Simulation summary

We ran r2SCAN on Mn₂SiO₄ (Pnma, No. 62) and found that its unit cell volume is 322.0 Å³ and its number of atoms in the cell is 28.
When Mn₂GeO₄ (I4̄2d, No. 122) is calculated with r2SCAN, the unit cell volume (28 atoms) is 365.1 Å³.
When MgInGa (I4̄m2, No. 119) is calculated with PBEsol, the unit cell volume is 142.5 Å³, the number of atoms in the cell is 6 and the volume per atom is 23.75 Å³.
We ran GFN1-xTB (tight binding) on In₄P₂AsSb (I4̄2m, No. 121) and found that its unit cell volume is 917.0 Å³ and its number of formula units Z is 4.
When Cu₂S (Pn3̄m, No. 224) is calculated with PBEsol, the unit cell volume (6 atoms) is 117.2 Å³.
We ran r2SCAN+rVV10 on Ag₃BiTe₄ (P1̄, No. 2) and found that its unit cell volume (Z = 1) is 218.7 Å³.
When Cd₈Se₅Te₃ (P3m1, No. 156) is calculated with PET-OMAD-S (machine-learned potential), the unit cell volume (16 atoms) is 486.0 Å³ and the volume per atom is 30.37 Å³.
We ran r2SCAN on Sc₂SnSe (Pmmn, No. 59) and found that its unit cell volume (8 atoms) is 183.5 Å³.
We ran r2SCAN on YC2 (C2/c) and found that its unit cell volume (12 atoms) is 169.1 Å³.
When InGaAl₂Sb₄ (P4̄m2, No. 115) is calculated with PBE, the unit cell volume is 253.1 Å³ and the number of atoms in the cell is 8.
When TiCo2Al2 (R3m) is calculated with PBEsol, the unit cell volume (hexagonal axes) is 195.1 Å³ and the number of atoms in the cell is 15.
When YCrO4 (I41/amd) is calculated with rVV10, the unit cell volume is 324.0 Å³, the number of formula units Z is 4 and the volume per atom is 13.50 Å³.
We ran r2SCAN+rVV10 on Fe2Ga2Ge (P-3m1) (remark: not the ground state) and found that its unit cell volume is 73.15 Å³, its number of atoms in the cell is 5 and its volume per atom is 14.63 Å³.
We ran r2SCAN on Zr2TiNi9 (R-3m) and found that its unit cell volume (hexagonal axes) is 444.2 Å³ and its number of formula units Z is 3.
We ran r2SCAN on UO₃ (P4/mbm, No. 127) and found that its unit cell volume (Z = 2) is 145.5 Å³ and its volume per atom is 18.19 Å³.
We ran r2SCAN on claudetite I (As₂O₃) and found that its unit cell volume is 326.2 Å³ and its number of formula units Z is 4.